Q: What does PBEsol+DMFT give for ScPt2Ni [I4/mmm]?
A: The maximum long-time d-shell magnetic moment in the paramagnetic phase is 0.458 μ_B, the maximum short-time (τ = 0) d-shell moment is 1.022 μ_B and the m*/m$_{band}$ is 2.108.

Q: What does r²SCAN give for monoclinic Mg$_2$MoO$_7$Se [P2$_1$] (600 K)?
A: The lattice thermal conductivity along the a axis is 1.4 W/(m·K), the lattice thermal conductivity κ$_l$ in the b direction is 1.2 W/(m·K) and the LTC along the c-axis is 1.3 W/(m·K).

Task: estimate the r²SCAN+rVV10 with HSE06 band edges result for Fm-3m ZrO$_2$(110)/P2$_1$/c La$_2$SiO$_5$(10-1).
Answer: valence band offset of ZrO$_2$ with respect to La$_2$SiO$_5$ 0.50 eV and conduction band offset of ZrO$_2$ with respect to La$_2$SiO$_5$ -0.75 eV

Task: estimate the r²SCAN result for tetragonal AlAu$_2$MgSr [I-4m2].
Answer: optical reflectivity R at 450 nm 60 %, optical reflectivity R at 550 nm 71 %, optical reflectivity R at 633 nm 78 % and optical reflectivity R at 650 nm 79 %

Q: What does r²SCAN with the coupling to phonons give for AlTi3Nb2N3 [P4/mmm] (spin-orbit: if heavy)?
A: The Sommerfeld constant from r2SCAN with any spin-orbit coupling correction included is 15.56 mJ/(mol K²).

Task: estimate the HSE06 with spin–orbit coupling result for holes in BaSe2O5 [P21/c] (remark: The holes are so heavy that they may hop rather than move in bands, which the calculation assumes).
Answer: thermopower at 600 K for a doping level of 1e+18 cm⁻³ 790 μV/K, thermopower at 600 K for a doping level of 1e+19 cm⁻³ 592 μV/K, thermopower at 600 K for a doping level of 1e+20 cm⁻³ 394 μV/K and thermopower at 600 K for a doping level of 1e+21 cm⁻³ 195 μV/K

Task: estimate the r²SCAN result for zavaritskite (BiFO).
Answer: rms vibrational amplitude of bismuth in the c direction at 298 K 0.080 Å, Bi RMS displacement ⊥ c at 298 K 0.087 Å, rms vibrational amplitude of oxygen in the c direction at 298 K 0.095 Å, O RMS displacement ⊥ c at 298 K 0.091 Å, rms vibrational amplitude of fluorine in the c direction at 298 K 0.132 Å and F RMS displacement ⊥ c at 298 K 0.132 Å

Q: What does r²SCAN give for Mg2Lu2Zr [I4/mmm]?
A: The formation energy is -0.05 eV atom⁻¹.

Task: estimate the GGA-PBEsol result for tetragonal Al$_4$RhSi$_2$Sr [P4/mmm].
Answer: formation energy -0.55 eV atom⁻¹

Q: What does MS-PBEl give for tetragonal Ni$_2$Sc$_3$Zn [P4/mmm]?
A: The formation energy is -0.45 eV atom⁻¹.

Task: estimate the r²SCAN result for tetragonal CaCu$_2$Sb$_2$ [P4/nmm].
Answer: σ$_{abs}$/V for a small spherical nanoparticle in water at λ = 400–700 nm 11 μm²/μm³ and σ$_{abs}$/V for a small spherical nanoparticle in water at λ = 700–1350 nm 8.9 μm²/μm³

Task: estimate the DD-r²SCANH with spin-orbit coupling result for O$_4$SiZn$_2$-II.
Answer: lowest direct band-to-band transition energy minus band gap in DD-r2SCANH 0.06 eV

Q: What does r²SCAN+U give for clinopyroxene GeMnO$_3$?
A: The zz component of the Ge electric-field-gradient tensor in its principal axis system is -10.1 ×10²¹ V/m², the η of the EFG at Ge is 0.40, the absolute value of eQV_zz/h at the germanium nucleus is 47.7 MHz and the highest Ge NQR frequency is 7.85 MHz.

Q: What does r²SCAN+rVV10 give for a (111)-oriented surface of cubic Hg$_3$OTi$_3$ [Fd-3m]?
A: The specific surface energy is 0.77 J m-2.

Task: estimate the r²SCAN result for Cu2MgF6 [Pnnm].
Answer: one-dimensional rms displacement of Cu atoms at 0 K 0.043 Å, one-dimensional rms displacement of Mg atoms at 0 K 0.052 Å and one-dimensional rms displacement of F atoms at 0 K 0.062 Å

Task: estimate the r²SCAN result for RbPtNp2S4 [Cmcm].
Answer: volume 24.6 Å³ per atom